Computed values

Ta7Ni6 (R-3m) by PBEsol+DMFT => electronic heat capacity coefficient γ 34.09 mJ/(mol K²)
AgNb₃ (Cmmm) by r2SCAN => energy above hull 66 meV/atom, cohesive energy 5.48 eV/atom, states at Fermi level 0.67 per eV per atom, unenhanced Sommerfeld coefficient 6.32 mJ/(mol K²), density 9.04 g/cm³
AuCd-type NbPt, applied [001]–[100] shear of +4.5% by PBEsol+DMFT => electronic heat capacity coefficient γ 4.250 mJ/(mol K²)
F₄La₂Te (R-3m) by r2SCAN => vibrational entropy (50 K) 21.7 J/(mol K), vibrational entropy (100 K) 70.7 J/(mol K), vibrational entropy (200 K) 156.1 J/(mol K), vibrational entropy (298 K) 217.7 J/(mol K), vibrational entropy (600 K) 333.9 J/(mol K), vibrational entropy (1000 K) 421.4 J/(mol K)
CdPd₅Zn₂ (P4₂/mmc) by PBEsol+DMFT => electronic heat capacity coefficient γ 5.384 mJ/(mol K²)
AuIn₂Pd (P-3m1) by r2SCAN, harmonic => ratio of the lowest phonon gap's upper edge to its lower (1 if there is no gap) by r2SCAN 1.06, zero-point energy by r2SCAN 19.9 meV per atom, vibrational entropy at 298 K by r2SCAN 176.4 J/(mol K)
AuCaGa₆ (P4/mmm) by r2SCAN => energy above hull 8 meV/atom, cohesive energy 3.16 eV/atom, states at Fermi level 0.27 per eV per atom, unenhanced Sommerfeld coefficient 5.12 mJ/(mol K²), density 6.98 g/cm³, formation energy with spin-orbit coupling -0.356 eV/atom
As₂Li₃Sc (P-3m1) by r2SCAN => energy above hull 25 meV/atom, cohesive energy 3.47 eV/atom, states at Fermi level 0.012 per eV per atom, unenhanced Sommerfeld coefficient 0.18 mJ/(mol K²), density 3.74 g/cm³
AuInNi₂Sn₂ (P-4m2), in the unit cell of Cu₂InAuSn₂ by PBEsol+DMFT => electronic heat capacity coefficient γ 8.820 mJ/(mol K²)
tetragonal S₂Si by r2SCAN => mean linear thermal expansion coefficient at 300 K 9.001 10⁻⁶/K, mean Grüneisen parameter at 300 K 0.513, heat capacity at constant pressure at 300 K 61.05 J/(mol K), entropy at 298.15 K 68.37 J/(mol K) [lab value: S2Si (Ibam): heat capacity 77 J/(mol K), standard entropy 80 J/(mol K)]
Bi₂Si₂Y₅ (Cmce) by r2SCAN+rVV10 => energy above hull 0.0 meV/atom, cohesive energy 5.02 eV/atom, states at Fermi level 0.59 per eV per atom, unenhanced Sommerfeld coefficient 12.51 mJ/(mol K²), density 6.37 g/cm³, formation energy with spin-orbit coupling -0.963 eV/atom
Ga₄MgPd₂ (P4₂/mnm) by r2SCAN => energy above hull 54 meV/atom, cohesive energy 3.45 eV/atom, states at Fermi level 0.31 per eV per atom, unenhanced Sommerfeld coefficient 5.11 mJ/(mol K²), density 7.30 g/cm³